PBEsol+DMFT run on Sc₂Mn₂Fe₃CoC₂ (#69) finished: coefficient of the T-linear term in the electronic heat capacity = 87.29 mJ/(mol K²)
PBEsol+DMFT run on Fe4Al3 (I4/mmm), +3% uniaxial strain along [001] finished: coefficient of the T-linear term in the electronic heat capacity = 192.36 mJ/(mol K²)
PBEsol+DMFT run on CuPtCo₂O₄ (#10) finished: coefficient of the T-linear term in the electronic heat capacity = 11.248 mJ/(mol K²)
PBEsol+DMFT run on Ti₂TaV₃C₄ (#164) finished: coefficient of the T-linear term in the electronic heat capacity = 23.99 mJ/(mol K²)
PBEsol+DMFT run on MoCo₄ (#87) finished: coefficient of the T-linear term in the electronic heat capacity = 51.45 mJ/(mol K²)
PBEsol+DMFT run on CoAl₆Ge₂ (#189), P6̄2m-type order, 50% pairs of dissimilar atoms finished: coefficient of the T-linear term in the electronic heat capacity = 4.401 mJ/(mol K²)
PBEsol+DMFT run on Sc₄CoCu₂Ga (#166) finished: coefficient of the T-linear term in the electronic heat capacity = 10.368 mJ/(mol K²)
PBEsol+DMFT run on TiNb₂TaC₄ (#10) finished: coefficient of the T-linear term in the electronic heat capacity = 7.840 mJ/(mol K²)
PBEsol+DMFT run on MgYNi2P2 (P-3m1) finished: coefficient of the T-linear term in the electronic heat capacity = 4.860 mJ/(mol K²)
PBEsol+DMFT run on CoPd₂Ni₆ (#12) finished: coefficient of the T-linear term in the electronic heat capacity = 224.64 mJ/(mol K²)
PBEsol+DMFT run on TiTa₂C₃ (#12) finished: coefficient of the T-linear term in the electronic heat capacity = 4.410 mJ/(mol K²)
PBEsol+DMFT run on Y₂Pt₃RhAl₂ (#156) finished: coefficient of the T-linear term in the electronic heat capacity = 8.872 mJ/(mol K²)
PBEsol+DMFT run on GdNiSn (#194) finished: coefficient of the T-linear term in the electronic heat capacity = 4.944 mJ/(mol K²)
PBEsol+DMFT run on Ni2Bi (Fd-3m) finished: coefficient of the T-linear term in the electronic heat capacity = 39.66 mJ/(mol K²)
PBEsol+DMFT run on Ti4Ir2Si3Ge (Amm2) finished: coefficient of the T-linear term in the electronic heat capacity = 19.31 mJ/(mol K²)
PBEsol+DMFT run on MoMnAs, (110) slab, ≈8-Å-thick layer, indices in the ordered crystal's lattice basis finished: coefficient of the T-linear term in the electronic heat capacity = 14.394 mJ/(mol K²)